{"compound": "TiPdAs", "space_group": "Pnma", "method": "PBE", "conventional cell volume [Å³]": 190.2, "number of formula units Z": 4}
{"compound": "Cs3AuI2", "space_group": "I4/mmm", "method": "mBEEF", "unit cell volume [Å³]": 700.7, "number of atoms in the cell": 12}
{"compound": "LiMnCl3", "space_group": "R-3", "method": "r²SCAN+U+rVV10", "unit cell volume (hexagonal axes, Z = 6) [Å³]": 607.8}
{"compound": "WRu", "space_group": "R-3m", "method": "PBEsol", "cell volume V (hexagonal axes, Z = 3) [Å³]": 87.57, "volume per atom [Å³]": 14.59}
{"compound": "rock-salt ScSe", "space_group": "Fm-3m", "method": "PBEsol", "unit cell volume (Z = 4) [Å³]": 157.1}
{"compound": "Al2NP", "space_group": "R3m", "method": "LDA", "conventional cell volume (hexagonal axes) [Å³]": 175.7, "number of atoms in the cell": 12}
{"compound": "ordered In2SSe0.5Te1.5", "space_group": "Imm2", "method": "r2SCAN", "unit cell volume [Å³]": 535.3, "number of atoms in the cell": 20}
{"compound": "GdCo2B2", "space_group": "I4/mmm", "method": "r2SCAN", "unit-cell volume (Z = 2) [Å³]": 120.0, "volume per atom [Å³]": 12.00}
{"compound": "PtRh3", "space_group": "Cmmm", "method": "PBEsol", "cell volume (8 atoms) [Å³]": 111.0, "volume per atom [Å³]": 13.88}
{"compound": "Pd2RhSb", "space_group": "F-43m", "method": "r2SCAN", "conventional cell volume (16 atoms) [Å³]": 253.6}
{"compound": "MgZr2O5", "space_group": "Cmcm", "method": "rigid-ion Morse (force field)", "volume of the conventional unit cell (32 atoms) [Å³]": 442.0, "volume per atom [Å³]": 13.81}
{"compound": "La2MgIr4P3", "space_group": "P-4m2", "method": "r2SCAN", "unit cell volume (10 atoms) [Å³]": 175.0}
{"compound": "Al4GeSb2Se", "space_group": "I-42m", "method": "r²SCAN+rVV10", "cell volume V [Å³]": 420.6, "number of atoms in the cell": 16, "volume per atom [Å³]": 26.29}
{"compound": "Sc3GaN4", "space_group": "R-3m", "method": "PBE", "conventional cell volume (hexagonal axes) [Å³]": 267.1, "number of formula units Z": 3}
{"compound": "MgPt3O8", "space_group": "R-3m", "method": "r²SCAN+D3(BJ)", "cell volume (hexagonal axes, 36 atoms) [Å³]": 420.5}
{"compound": "Ba3Bi4", "space_group": "P213", "method": "r²SCAN+rVV10", "conventional cell volume (28 atoms) [Å³]": 1165}
{"compound": "HgAl2Se4", "space_group": "C2", "method": "PW91", "cell volume V [Å³]": 377.3, "number of atoms in the cell": 14}
{"compound": "HfWSi", "space_group": "Pnma", "method": "r2SCAN", "unit-cell volume (Z = 4) [Å³]": 197.3, "volume per atom [Å³]": 16.44}
{"compound": "WMoS6", "space_group": "Pmma", "method": "PET-OMAD-S (machine-learned potential)", "remark": "doubtful: it relaxed to a cell whose proportions differ from the given one's by over 8%", "volume of the conventional unit cell (16 atoms) [Å³]": 454.5}
{"compound": "Cs2NaBiCl6", "space_group": "Fm-3m", "method": "B3LYP", "unit cell volume (Z = 4) [Å³]": 1379, "volume per atom [Å³]": 34.47}
{"compound": "K2Li2STe", "space_group": "P4mm", "method": "PBEsol", "conventional cell volume [Å³]": 149.8, "number of formula units Z": 1}
{"compound": "CaTaO2", "space_group": "C2/m", "method": "PET-OMat-S (machine-learned potential)", "unit cell volume [Å³]": 95.14, "number of formula units Z": 2}
{"compound": "Ca2FeIr5B2", "space_group": "P4/mbm", "method": "r2SCAN", "unit cell volume [Å³]": 277.2, "number of atoms in the cell": 20}
{"compound": "NaBaGa3P4", "space_group": "P-43m", "method": "PET-MAD-S 1.6 (machine-learned potential)", "volume of the unit cell [Å³]": 234.2, "number of atoms in the cell": 9}